compound; symmetry; case; method; thermopower S with 1e+18 carriers/cm³ at 300 K [μV/K]; thermopower S with 1e+19 carriers/cm³ at 300 K [μV/K]; thermopower S with 1e+20 carriers/cm³ at 300 K [μV/K]; thermopower S with 1e+21 carriers/cm³ at 300 K [μV/K]
lanthanum pentaphosphide; #11; holes; HSE06+SOC; 484; 291; 132; 35